CeThPt6 (space group P4/mmm) | r2SCAN meta-GGA | Th-site V_zz: 0.67 ×10²¹ V/m² | Th-site field-gradient asymmetry parameter: 0.00 | Th NQCC (absolute value): 50.6 MHz | frequency of the uppermost Th NQR line: 15.2 MHz
trigonal AgInAs2Se6 (space group P-31c) | r2SCAN+rVV10 | As-site V_zz: -0.60 ×10²¹ V/m² | As-site field-gradient asymmetry parameter: 0.00 | As NQCC (absolute value): 4.50 MHz | frequency of the uppermost As NQR line: 2.25 MHz | Se-site V_zz: 45.8 ×10²¹ V/m² | Se-site field-gradient asymmetry parameter: 0.39
trigonal LaAl2Ge2 (space group P-3m1) | r2SCAN meta-GGA | La-site V_zz: -0.71 ×10²¹ V/m² | La-site field-gradient asymmetry parameter: 0.00 | La NQCC (absolute value): 3.52 MHz | frequency of the uppermost La NQR line: 0.754 MHz | Al-site V_zz: -0.42 ×10²¹ V/m² | Al-site field-gradient asymmetry parameter: 0.00
orthorhombic BaNiZn2 (space group Cmcm) | r2SCAN meta-GGA | Ba-site V_zz: -9.66 ×10²¹ V/m² | Ba-site field-gradient asymmetry parameter: 0.91 | Ba NQCC (absolute value): 55.1 MHz | frequency of the uppermost Ba NQR line: 31.1 MHz | Ni-site V_zz: 3.92 ×10²¹ V/m² | Ni-site field-gradient asymmetry parameter: 0.20
tetragonal Y2ScSn2 (space group P4/mbm) | r2SCAN meta-GGA | Y-site V_zz: 1.64 ×10²¹ V/m² | Y-site field-gradient asymmetry parameter: 0.44 | Sc-site V_zz: 2.37 ×10²¹ V/m² | Sc-site field-gradient asymmetry parameter: 0.00 | Sc NQCC (absolute value): 12.6 MHz | frequency of the uppermost Sc NQR line: 2.70 MHz
C28H26N2O4Ti (space group C2) | r2SCAN+rVV10 | N-site V_zz: 1.48 ×10²¹ V/m² | N-site field-gradient asymmetry parameter: 0.91 | N NQCC (absolute value): 0.730 MHz | frequency of the uppermost N NQR line: 0.713 MHz | Ti-site V_zz: -2.60 ×10²¹ V/m² | Ti-site field-gradient asymmetry parameter: 0.87
trigonal KAg3Mn(CN)6 (space group P312) | r2SCAN meta-GGA | Mn-site V_zz: -0.38 ×10²¹ V/m² | Mn-site field-gradient asymmetry parameter: 0.00 | Mn NQCC (absolute value): 3.07 MHz | frequency of the uppermost Mn NQR line: 0.921 MHz | C-site V_zz: -6.19 ×10²¹ V/m² | C-site field-gradient asymmetry parameter: 0.04
rhombohedral ordered Sn0.75Ge0.25Te (space group R3m) | r2SCAN+rVV10 | Sn-site V_zz: -0.96 ×10²¹ V/m² | Sn-site field-gradient asymmetry parameter: 0.42 | Ge-site V_zz: -2.49 ×10²¹ V/m² | Ge-site field-gradient asymmetry parameter: 0.00 | Ge NQCC (absolute value): 11.8 MHz | frequency of the uppermost Ge NQR line: 1.97 MHz